{"formula": "As3Cd4Cs", "sg": "P4/mmm, tetragonal", "xc": "r2SCAN+rVV10", "unit cell volume (Z = 1) [Å³]": 218.2}